Simulation summary

formula & space group & system & experiment & theory & remark & result \\
\hline
rhombohedral LaY$_2$Mg$_9$ & No. 166 & - & - & r²SCAN & - & states at the Fermi level per eV per atom of its element (La 5d) 1.49; states at the Fermi level per eV per atom of its element (La 4f) 0.13; states at the Fermi level per eV per atom of its element (Y 4d) 2.04 \\
tetragonal ordered In$_{0.5}$Al$_{0.5}$N & No. 122 & - & In0.5Al0.5N (alloy, wurtzite, P63mc): optical gap 2.56 eV (film, sputtered on sapphire, degenerate n-type 10^20-10^21 cm-3, Burstein-Moss shifted) & GW (G0W0@r2SCAN) & - & calculated band gap 2.82 eV \\
CuZnAuSiTe4 & I-4 & temperature: 300 & - & Boltzmann equation in r2SCAN+rVV10 & - & mean lattice thermal conductivity at 300 K by the Boltzmann equation in r2SCAN 1.04 W/(m K); lattice thermal conductivity in its worst direction at 300 K by the Boltzmann equation in r2SCAN 0.82 W/(m K); ratio of the best direction's lattice thermal conductivity to the worst's at 300 K by the Boltzmann equation in r2SCAN 1.40; mean width of the phonons, as a share of their frequency, at 300 K by the Boltzmann equation in r2SCAN 3.76 %; share of the lattice thermal conductivity that is tunnelling between modes at 300 K by the Boltzmann equation in r2SCAN 8.37 % \\
monoclinic Hg$_5$I$_2$ & No. 12 & - & - & r2SCAN+rVV10 & - & elastic constant (C11) 67.1 GPa; elastic constant (C12) 13.6 GPa; elastic constant (C13) 13.9 GPa; elastic constant (C22) 31.9 GPa; elastic constant (C23) 12.5 GPa; elastic constant (C33) 31.8 GPa \\
H-LaBO$_3$ & No. 11 & - & - & HSE06+D3 & - & formation energy -3.26 eV/atom \\
hexagonal La$_2$CoNi & No. 187 & superlattice period 4 + 4 & - & MVS & doubtful & magnetic moment 0.12 μB/atom \\
α-PtBi$_2$ & - & (010) slab, Bi termination above Pt & - & r2SCAN+rVV10 & - & tensile surface stress averaged over directions 0.0 N/m \\
orthorhombic HfV$_2$C$_2$ & No. 71 & - & - & HSE06 & - & calculated band gap 0.00 eV \\
tetragonal ordered Si$_{0.5}$Ge$_{0.5}$ & No. 95 & - & - & PET-OMat-S (machine-learned potential) & - & formation energy 0.02 eV/atom \\
TiSiC2 & P-4m2 & -1.5% uniaxial strain along [110] & - & PBEsol & - & volume 11.6 Å³/atom \\
chalcopyrite In$_{0.5}$Ga$_{0.5}$P & - & - & - & r2SCAN+rVV10 & - & bulk modulus 80 GPa \\
tetragonal ordered In$_{0.5}$Al$_{0.5}$P & No. 122 & vacant In site (Va$_{\mathrm{In}}$) & - & r2SCAN with HSE06 band edges & further charges may be stable & emission width at 300 K (hole capture at charge -2) 0.26 eV \\
cubic YRhIrIn & No. 216 & - & - & r²SCAN & - & reflectance (450 nm) 47 %; reflectance (550 nm) 48 %; reflectance (633 nm) 53 %; reflectance (650 nm) 54 % \\
cubic Rb$_4$MgU$_3$O$_{12}$ & No. 229 & - & - & r2SCAN shifted to the HSE06 gap & - & onset of direct absorption at 10 per μm 4.27 eV; direct absorption at 589 nm 0.00 per μm; efficiency of an ideal solar cell 0.5 μm thick by direct absorption 0.0 % \\
ramsdellite MnO$_2$ & No. 62 & at T = 600 K & - & r2SCAN+U & - & frequency below which heat is carried (50%) 132 cm-1; frequency below which heat is carried (90%) 305 cm-1 \\
Ac2La4O8IBr & I4/mmm & - & - & MACE-MPA-0+D3(BJ) (machine-learned potential) & - & formation energy -3.41 eV/atom \\